Simulation summary

At the GW (G0W0@HSE06) level, ZnWO4 (P2/c) (+2.4% uniaxial strain along [001]) shows a theoretical smallest direct gap of 4.898 eV.